Calculated properties

Within r²SCAN, Sc₂PtCuAl₄ in Amm2 is found to have a resistivity × MFP, worst axis of 54.3 ×10⁻¹⁶ Ω m².